Simulation summary

With r2SCAN, we obtain for AlCa4Si3 (Pmm2) a DOS at the Fermi level of 0.22 per eV per atom.

With r²SCAN+rVV10, we obtain for As2Ba3P2Zn2 (C2/m) a DOS at the Fermi level of 0.095 per eV per atom.

With r2SCAN, we obtain for BaCuZn4 (C2/m) a DOS at the Fermi level of 0.45 per eV per atom.